First-principles data

r²SCAN predicts that tetragonal Ag2BeGeO4 (No. 82) has a formation energy of -1.48 eV per atom.
r²SCAN gives trigonal ZrInB (No. 164) a formation energy of -0.62 eV per atom.
SevenNet-l3i5 (machine-learned potential) predicts that orthorhombic Ta5Sb (No. 65) (remark: doubtful: it relaxed to a cell whose proportions differ from the given one's by over 8%) has a formation energy of 0.01 eV per atom.
PBE0 predicts that cubic Ba4Ag3Ge20 (No. 223) has a formation energy of -0.27 eV per atom.
r²SCAN+rVV10 predicts that rhombohedral scandium(III) selenide (No. 166) has a formation energy of -1.91 eV per atom.
r²SCAN+U+rVV10 predicts that tetragonal lithium hexafluorostannate (No. 136) has a formation energy of -3.00 eV per atom.
r²SCAN gives orthorhombic MoAl2 (No. 63) a formation energy of -0.33 eV per atom.
r²SCAN predicts that tetragonal MoRh4 (No. 87) has a formation energy of -0.14 eV per atom.
r²SCAN-L gives SnGe2Si2 (R3m) (remark: doubtful: it includes the strain energy of another functional's geometry) a formation energy of 0.10 eV per atom.
r²SCAN+rVV10 gives orthorhombic BaLaCuTe2Se (No. 63) a formation energy of -1.64 eV per atom.
HSE06 predicts that tetragonal Ti2TaNbRu2Al10 (No. 139) has a formation energy of -0.38 eV per atom.
r²SCAN+rVV10 predicts that cubic KLi2Sb (No. 225) has a formation energy of -0.63 eV per atom.